At the r2SCAN with HSE06 band edges level, the Mo$_3$Ge/Si(100) interface shows a Φ$_{Bn}$ of 0.678 eV and a Φ$_{Bp}$ of 0.441 eV.
According to r2SCAN+rVV10 with HSE06 band edges, P42/mnm V8N(100) on Fm-3m ZrO2(110) (remark: this method failed a lab check: a barrier's change between two metals on one substrate) has a Φ$_{Bn}$ of 0.992 eV and a Φ$_{Bp}$ of 4.00 eV.
At the r2SCAN+rVV10 with HSE06 band edges level, InSe(0001) (P6$_3$/mmc) contacted by orthorhombic Cr$_3$C(010) (remark: this method failed a lab check: a barrier's change between two metals on one substrate) shows a Φ$_{Bn}$ of 0.49 eV and a Φ$_{Bp}$ of 0.63 eV.
According to r2SCAN+rVV10 with HSE06 band edges, W(110)/ML HfSe$_2$ (remark: this method failed a lab check: a barrier's change between two contacts, against spectra) has a Φ$_{Bn}$ of 0.25 eV and a Φ$_{Bp}$ of 0.886 eV.
At the r2SCAN+rVV10 with HSE06 band edges level, Ce(001) on KCl(001) (rock salt structure) shows a Φ$_{Bn}$ of 1.25 eV.
At the r2SCAN+rVV10 with HSE06 band edges level, tetragonal GeO$_2$(100) contacted by orthorhombic NiSi(111) (remark: this method failed a lab check: a barrier's change between two metals on one substrate) shows a Φ$_{Bn}$ of -0.02 eV and a Φ$_{Bp}$ of 3.77 eV.
According to r2SCAN with HSE06 band edges, the ZrSi$_2$/BeTe(001) interface (remark: this method failed a lab check: a barrier's change between two contacts on one III–V crystal; this method failed a lab check: a barrier's change between two nitrides or other such compounds on Si or Ge) has a Φ$_{Bn}$ of 1.43 eV and a Φ$_{Bp}$ of 0.98 eV.
According to r2SCAN+rVV10 with HSE06 band edges, monoclinic La$_2$Si$_2$O$_7$(011) contacted by monoclinic Pt$_3$Si(10-1) (remark: this method failed a lab check: a barrier's change between two metals on one substrate) has a Φ$_{Bn}$ of 4.28 eV and a Φ$_{Bp}$ of 2.66 eV.
At the r2SCAN+rVV10 with HSE06 band edges level, cubic AgBr(100) contacted by rhombohedral MoB$_2$(10-14) (remark: this method failed a lab check: a barrier's change between two metals on one substrate) shows a Φ$_{Bn}$ of 0.71 eV and a Φ$_{Bp}$ of 1.24 eV.
At the r2SCAN with HSE06 band edges level, the ZrGe/O-terminated diamond(100) interface (remark: this method failed its lab check) shows a Φ$_{Bn}$ of 3.13 eV and a Φ$_{Bp}$ of 2.17 eV.
According to r2SCAN+rVV10 with HSE06 band edges, P-6m2 WC(10-10) on P-3m1 La2O2Se(01-11) (remark: this method failed a lab check: a barrier's change between two metals on one substrate) has a Φ$_{Bn}$ of 1.73 eV and a Φ$_{Bp}$ of 1.53 eV.
According to r2SCAN+rVV10 with HSE06 band edges, cubic CdS(110) contacted by cubic Ti$_3$InN(110) (remark: this method failed a lab check: a barrier's change between two metals on one substrate) has a Φ$_{Bn}$ of 0.04 eV and a Φ$_{Bp}$ of 2.07 eV.